Formula; Symmetry; Method; Cell volume [Å³]; Number of atoms in the cell
Sn2SiGe3; P3m1, #156; r2SCAN+rVV10; 313.1; 12